With r2SCAN, we obtain for tetragonal Ca₂MgNBi (space group P4/mmm) (remark: doubtful: the cell and its end members may not have kept one structure) an energy relative to the composition-weighted average of Ca₃NBi and Mg₃NBi in their Pm-3m forms of 2.749 meV per atom.